First-principles data

Rb3Ce2SnS6 [C2/m]; r²SCAN+rVV10; shear modulus 23.1 GPa; Young's modulus of elasticity 58.9 GPa; Poisson's ratio 0.27; theoretical density 4.08 g cm⁻³; inverse volume compressibility 42.9 GPa; A^U 0.87
Ca4PdGe3 [Pmm2]; r2SCAN meta-GGA; shear modulus 29.2 GPa; Young's modulus of elasticity 73.2 GPa; Poisson's ratio 0.25; theoretical density 4.05 g cm⁻³; inverse volume compressibility 49.0 GPa; A^U 0.08